Simulation summary

1. ordered Sr₀.₅Ca₁.₅Au (C2/m): r2SCAN meta-GGA resistivity times mean free path along worst axis 29.8 ×10⁻¹⁶ Ω m²